## KAgReBrCl5 (P1)
r²SCAN results
average Br nearest-neighbor distance: 2.529 Å